crystal	space group	functional	Fröhlich polaron constant α of conduction electrons	binding energy of the electron polaron [meV]	effective mass of the electron polaron [mₑ]	hole Fröhlich parameter α_h	hole polaron stabilization energy [meV]	m_pol (holes) [mₑ]
tetragonal scheelite bismuth vanadate	-	r²SCAN	3.03	158	2.8	2.92	155	2.6
monoclinic TiSnO4	Cm	r²SCAN	2.69	215	2.4	2.89	232	3.1